Calculated properties

Compound & Space group & System & Functional & Result \\
\hline
wurtzite-derived Mg$_{2}$PN$_{3}$ & - & temperature: 300, grain: 20 & Boltzmann equation in the hybrid HSE06 & average κ$_{L}$ at 300 K (HSE06, BTE) 28.70 W/m·K; smallest principal value of the HSE06 BTE lattice thermal conductivity tensor at 300 K 23.40 W/m·K; max-to-min anisotropy ratio of the phonon thermal conductivity at 300 K from HSE06 BTE calculations 1.42; HSE06-BTE average phonon linewidth normalized by frequency at 300 K 0.88 %; coherence fraction κ$_{C}$/κ$_{L}$ at 300 K (HSE06, BTE) 1.38 %; orientation-averaged phonon thermal conductivity at 300 K for a crystallite size of 20 nm, calculated with the HSE06 hybrid functional 8.3 W/m·K \\
potassium copper osmium chloride KCuOsCl$_{6}$ & C2 & - & r2SCAN+rVV10 & hull distance 70 meV atom⁻¹; atomisation energy per atom 3.42 eV per atom; theoretical density 3.65 g/cm³; formation energy with SOC -1.039 eV per atom \\